Calculated properties

1. Al3Hf2Sc (Imma): r2SCAN meta-GGA formation energy relative to the convex hull 71 meV/atom, cohesive energy 4.99 eV per atom, total DOS at the Fermi energy 0.69 per eV per atom, Sommerfeld parameter γ from the bare DOS at EF 9.72 mJ/(mol K²), mass per unit volume 7.11 g/cm³, SOC-corrected formation energy -0.404 eV per atom
2. Zr3Cu4Sn6 (I4/mmm): r2SCAN meta-GGA formation energy relative to the convex hull 78 meV/atom, cohesive energy 4.24 eV per atom, total DOS at the Fermi energy 0.26 per eV per atom, Sommerfeld parameter γ from the bare DOS at EF 8.1 mJ/(mol K²), mass per unit volume 8.09 g/cm³, SOC-corrected formation energy -0.228 eV per atom
3. NiZnGa2 (Cmcm): r2SCAN meta-GGA formation energy relative to the convex hull 90 meV/atom, cohesive energy 3.14 eV per atom, total DOS at the Fermi energy 0.24 per eV per atom, Sommerfeld parameter γ from the bare DOS at EF 2.28 mJ/(mol K²), mass per unit volume 7.81 g/cm³
4. Rh4Ca2Sb3As (P-4m2): r2SCAN meta-GGA formation energy relative to the convex hull 64 meV/atom, cohesive energy 4.39 eV per atom, total DOS at the Fermi energy 0.56 per eV per atom, Sommerfeld parameter γ from the bare DOS at EF 13.1 mJ/(mol K²), mass per unit volume 7.55 g/cm³, SOC-corrected formation energy -0.742 eV per atom
5. Mn3Sr4Ge3O15 (P6_3/m): r2SCAN+U formation energy relative to the convex hull 0.0 meV/atom, total DOS at the Fermi energy 0.14 per eV per atom, Sommerfeld parameter γ from the bare DOS at EF 8.5 mJ/(mol K²), mass per unit volume 4.82 g/cm³
6. Zr4PdAg (Cmmm): r2SCAN meta-GGA formation energy relative to the convex hull 12 meV/atom, cohesive energy 5.24 eV per atom, total DOS at the Fermi energy 0.40 per eV per atom, Sommerfeld parameter γ from the bare DOS at EF 5.64 mJ/(mol K²), mass per unit volume 7.76 g/cm³
7. LaY6In (P4/mmm): r2SCAN meta-GGA formation energy relative to the convex hull 81 meV/atom, cohesive energy 3.99 eV per atom, total DOS at the Fermi energy 0.72 per eV per atom, Sommerfeld parameter γ from the bare DOS at EF 13.60 mJ/(mol K²), mass per unit volume 5.13 g/cm³
8. Ga8PtZr2 (P4/mmm): r2SCAN meta-GGA formation energy relative to the convex hull 59 meV/atom, cohesive energy 4.11 eV per atom, total DOS at the Fermi energy 0.30 per eV per atom, Sommerfeld parameter γ from the bare DOS at EF 7.8 mJ/(mol K²), mass per unit volume 8.19 g/cm³, SOC-corrected formation energy -0.488 eV per atom